DFT results

Q: What does r2SCAN+D4 give for alpha-tellurium dioxide (space group P4₁2₁2, #92)?
A: The magnetic moment is 0.00 μB per formula unit.

Task: estimate the r2SCAN meta-GGA result for Ca₅Pd₂Au (space group I4/mcm, #140).
Answer: magnetic moment 0.00 μB per formula unit

Q: What does r2SCAN+rVV10 give for CaCoOS (space group P63mc)?
A: The total magnetic moment is 0.00 μB per formula unit.

Task: estimate the r2SCAN+rVV10 result for NaInSe₂ (space group R3̄m, #166).
Answer: net magnetic moment 0.00 μB per formula unit

Task: estimate the LAK result for Fe₄Co₂PtNi (space group C2/m, #12) (remark: another spin order may be lower).
Answer: net magnetic moment 16.26 μB/formula unit

Task: estimate the MS2 result for La₃Si₂ (space group P4/mbm, #127).
Answer: magnetic moment 0.2 μB/formula unit

Q: What does DFT-LDA give for NaFeO2 (space group R-3m) (remark: other calculations of this phase find no net moment)?
A: The magnetic moment per formula unit is 1.0 μB.

Q: What does DFT (PBE) give for CaC2-type barium peroxide?
A: The magnetic moment is 0.00 μB/formula unit.